{"compound": "Ti₃MoMn₄", "space_group": "Fmmm", "method": "DFT (PBEsol)", "volume of the conventional unit cell [Å³]": 813.2, "number of atoms in the cell": 64, "volume per atom [Å³]": 12.71}
{"compound": "NiFe₂Co", "space_group": "P6̄m2", "method": "DFT (PBE)", "conventional cell volume [Å³]": 45.30, "number of formula units Z": 1}
{"compound": "Ni₃GeSi₅", "space_group": "P4/nmm", "method": "DFT (r2SCAN)", "unit cell volume (Z = 2) [Å³]": 241.0}
{"compound": "Cu6InSn", "space_group": "P-6m2", "method": "GAM", "unit cell volume [Å³]": 119.4, "number of atoms in the cell": 8}
{"compound": "In4N2PBi", "space_group": "P3m1", "method": "PET-OMat-S (machine-learned potential)", "unit cell volume [Å³]": 183.5, "number of atoms in the cell": 8}
{"compound": "BaCu₂Bi₂", "space_group": "P4/nmm", "method": "PET-OMat-S (machine-learned potential)", "cell volume V (10 atoms) [Å³]": 262.8}
{"compound": "YNi₆P₄", "space_group": "P6̄m2", "method": "DFT (r2SCAN)", "volume of the conventional unit cell (11 atoms) [Å³]": 134.1}
{"compound": "Ca₂Ge₃O₈", "space_group": "C2/m", "method": "DFT (PBEsol)", "unit-cell volume (Z = 2) [Å³]": 302.9, "volume per atom [Å³]": 11.65}